{"compound": "Ge4Sn4Se3STe4", "space_group": "Pm", "method": "HSE06 hybrid DFT", "remark": "doubtful: it includes the strain energy of another functional's geometry", "mixing enthalpy with respect to R3m GeSnSTe and R3m GeSnSeTe [meV per atom]": -0.281}